Computed values

Calculations on Al12Ba2Pd7 (P-6) with r2SCAN meta-GGA yield an imaginary dielectric function ε2 (interband only) at 0.5 eV of 72, an imaginary dielectric function ε2 (interband only) at 0.75 eV of 43, an imaginary dielectric function ε2 (interband only) at 1 eV of 36, an imaginary dielectric function ε2 (interband only) at 1.25 eV of 27, an imaginary dielectric function ε2 (interband only) at 1.5 eV of 22 and an imaginary dielectric function ε2 (interband only) at 2 eV of 17.

With r2SCAN+rVV10, we obtain for SSe3Sn3 (Cmcm) an imaginary dielectric function ε2 (interband only) at 3 eV of 15 and an imaginary dielectric function ε2 (interband only) at 5 eV of 7.6.

With r2SCAN meta-GGA, we obtain for Mg15Sc (P-6m2) an imaginary dielectric function ε2 (interband only) at 0.5 eV of 213, an imaginary dielectric function ε2 (interband only) at 0.75 eV of 125, an imaginary dielectric function ε2 (interband only) at 1 eV of 64, an imaginary dielectric function ε2 (interband only) at 1.25 eV of 38, an imaginary dielectric function ε2 (interband only) at 1.5 eV of 22 and an imaginary dielectric function ε2 (interband only) at 2 eV of 14.

Calculations on InLuPt (P-62m) with r2SCAN meta-GGA yield an imaginary dielectric function ε2 (interband only) at 3 eV of 12 and an imaginary dielectric function ε2 (interband only) at 5 eV of 8.2.

With r2SCAN meta-GGA, we obtain for Au4Y (I4/m) an imaginary dielectric function ε2 (interband only) at 0.5 eV of 14, an imaginary dielectric function ε2 (interband only) at 0.75 eV of 22, an imaginary dielectric function ε2 (interband only) at 1 eV of 38, an imaginary dielectric function ε2 (interband only) at 1.25 eV of 34, an imaginary dielectric function ε2 (interband only) at 1.5 eV of 29 and an imaginary dielectric function ε2 (interband only) at 2 eV of 18.

Calculations on LaPd3Ga9 (C2/m) with r2SCAN meta-GGA yield an imaginary dielectric function ε2 (interband only) at 0.5 eV of 122, an imaginary dielectric function ε2 (interband only) at 0.75 eV of 77, an imaginary dielectric function ε2 (interband only) at 1 eV of 56, an imaginary dielectric function ε2 (interband only) at 1.25 eV of 44, an imaginary dielectric function ε2 (interband only) at 1.5 eV of 39 and an imaginary dielectric function ε2 (interband only) at 2 eV of 28.

With r2SCAN meta-GGA, we obtain for Pd15Sn4Ta (P4/mmm) an imaginary dielectric function ε2 (interband only) at 0.5 eV of 41, an imaginary dielectric function ε2 (interband only) at 0.75 eV of 41, an imaginary dielectric function ε2 (interband only) at 1 eV of 44, an imaginary dielectric function ε2 (interband only) at 1.25 eV of 53, an imaginary dielectric function ε2 (interband only) at 1.5 eV of 49 and an imaginary dielectric function ε2 (interband only) at 2 eV of 33.

With r2SCAN meta-GGA, we obtain for N4Ti6Zn (Cmcm) an imaginary dielectric function ε2 (interband only) at 0.5 eV of 63, an imaginary dielectric function ε2 (interband only) at 0.75 eV of 48, an imaginary dielectric function ε2 (interband only) at 1 eV of 35, an imaginary dielectric function ε2 (interband only) at 1.25 eV of 29, an imaginary dielectric function ε2 (interband only) at 1.5 eV of 24 and an imaginary dielectric function ε2 (interband only) at 2 eV of 20.

With r2SCAN meta-GGA, we obtain for Pt5Sb2 (Cmcm) an imaginary dielectric function ε2 (interband only) at 0.5 eV of 80, an imaginary dielectric function ε2 (interband only) at 0.75 eV of 55, an imaginary dielectric function ε2 (interband only) at 1 eV of 44, an imaginary dielectric function ε2 (interband only) at 1.25 eV of 34, an imaginary dielectric function ε2 (interband only) at 1.5 eV of 30 and an imaginary dielectric function ε2 (interband only) at 2 eV of 22.

Calculations on LaSSe2 (Cmcm) with r2SCAN+rVV10 yield an imaginary dielectric function ε2 (interband only) at 3 eV of 1.9 and an imaginary dielectric function ε2 (interband only) at 5 eV of 6.2.

Calculations on AsCuPd (I4mm) with r2SCAN meta-GGA yield an imaginary dielectric function ε2 (interband only) at 0.5 eV of 25, an imaginary dielectric function ε2 (interband only) at 0.75 eV of 22, an imaginary dielectric function ε2 (interband only) at 1 eV of 25, an imaginary dielectric function ε2 (interband only) at 1.25 eV of 18, an imaginary dielectric function ε2 (interband only) at 1.5 eV of 13 and an imaginary dielectric function ε2 (interband only) at 2 eV of 17.

With r2SCAN meta-GGA, we obtain for Hf3IrSi3 (C2/m) an imaginary dielectric function ε2 (interband only) at 0.5 eV of 50, an imaginary dielectric function ε2 (interband only) at 0.75 eV of 39, an imaginary dielectric function ε2 (interband only) at 1 eV of 32, an imaginary dielectric function ε2 (interband only) at 1.25 eV of 25, an imaginary dielectric function ε2 (interband only) at 1.5 eV of 22 and an imaginary dielectric function ε2 (interband only) at 2 eV of 18.

With r2SCAN meta-GGA, we obtain for Y2TiInN (P4/mmm) an imaginary dielectric function ε2 (interband only) at 3 eV of 13 and an imaginary dielectric function ε2 (interband only) at 5 eV of 5.8.

With r2SCAN meta-GGA, we obtain for AgCZr2 (Cmcm) an imaginary dielectric function ε2 (interband only) at 0.5 eV of 54, an imaginary dielectric function ε2 (interband only) at 0.75 eV of 34, an imaginary dielectric function ε2 (interband only) at 1 eV of 24, an imaginary dielectric function ε2 (interband only) at 1.25 eV of 26, an imaginary dielectric function ε2 (interband only) at 1.5 eV of 23 and an imaginary dielectric function ε2 (interband only) at 2 eV of 17.

With r2SCAN+rVV10, we obtain for NiPd2Se6 (C2/m) an imaginary dielectric function ε2 (interband only) at 0.5 eV of 14, an imaginary dielectric function ε2 (interband only) at 0.75 eV of 12, an imaginary dielectric function ε2 (interband only) at 1 eV of 22, an imaginary dielectric function ε2 (interband only) at 1.25 eV of 29, an imaginary dielectric function ε2 (interband only) at 1.5 eV of 28 and an imaginary dielectric function ε2 (interband only) at 2 eV of 24.

With r2SCAN meta-GGA, we obtain for Nb3Ru2Ta (Cmmm) an imaginary dielectric function ε2 (interband only) at 3 eV of 22 and an imaginary dielectric function ε2 (interband only) at 5 eV of 17.